With r2SCAN, we obtain for Cr1 Si1 Zr1 (No. 139) an energy above hull of 15 meV/atom, a cohesive energy of 5.26 eV/atom, a states at Fermi level of 0.44 per eV per atom, an unenhanced Sommerfeld coefficient of 3.12 mJ/(mol K²) and a density of 5.73 g/cm³.
With r2SCAN, we obtain for Ag3 Ca1 Y2 (No. 164) an energy above hull of 17 meV/atom, a cohesive energy of 3.46 eV/atom, a states at Fermi level of 0.60 per eV per atom, an unenhanced Sommerfeld coefficient of 8.52 mJ/(mol K²) and a density of 6.23 g/cm³.
With r2SCAN, we obtain for Al1 Ca6 Cu2 (No. 71) an energy above hull of 39 meV/atom, a cohesive energy of 2.75 eV/atom, a states at Fermi level of 0.69 per eV per atom, an unenhanced Sommerfeld coefficient of 14.58 mJ/(mol K²) and a density of 2.48 g/cm³.
With r2SCAN, we obtain for Ag1 Ca1 Ga6 (No. 123) an energy above hull of 20 meV/atom, a cohesive energy of 2.99 eV/atom, a states at Fermi level of 0.26 per eV per atom, an unenhanced Sommerfeld coefficient of 4.96 mJ/(mol K²) and a density of 5.98 g/cm³.
With r2SCAN, we obtain for Cu1 In1 Pd1 Sc1 (No. 216) an energy above hull of 40 meV/atom, a cohesive energy of 4.20 eV/atom, a states at Fermi level of 0.51 per eV per atom, an unenhanced Sommerfeld coefficient of 4.84 mJ/(mol K²) and a density of 8.11 g/cm³.
With r2SCAN, we obtain for V3 W13 (No. 38) an energy above hull of 8 meV/atom, a cohesive energy of 7.42 eV/atom, a states at Fermi level of 0.36 per eV per atom, an unenhanced Sommerfeld coefficient of 13.8 mJ/(mol K²), a density of 17.13 g/cm³ and a formation energy with spin-orbit coupling of -0.061 eV/atom.
Calculations on Mn4 Sc2 Si5 (No. 72) with r2SCAN yield an energy above hull of 0.0 meV/atom, a cohesive energy of 4.58 eV/atom, a states at Fermi level of 0.34 per eV per atom, an unenhanced Sommerfeld coefficient of 8.7 mJ/(mol K²) and a density of 4.89 g/cm³.
With r2SCAN, we obtain for Ba2Pd2Pt (Immm) an energy above hull of 68 meV/atom, a cohesive energy of 4.27 eV/atom, a states at Fermi level of 0.23 per eV per atom, an unenhanced Sommerfeld coefficient of 2.70 mJ/(mol K²), a density of 8.98 g/cm³ and a formation energy with spin-orbit coupling of -0.658 eV/atom.